DFT results

formula	symmetry	theory	result
ordered AlAs₀.₅Sb₀.₅	R3m	LAK	unit cell volume (hexagonal axes, 12 atoms) 324.8 Å³; volume per atom 27.07 Å³
C₈H₆BrN₃O₂	P1̄	r²SCAN+rVV10	volume of the unit cell 420.8 Å³; number of atoms in the cell 40; volume per atom 10.52 Å³
Zn₃P₂S₈	P4̄n2	vdW-DF3-opt2	cell volume V 546.3 Å³; number of formula units Z 2; volume per atom 21.01 Å³
TiNH	F4̄3m	DFT-PBEsol	unit-cell volume (12 atoms) 99.35 Å³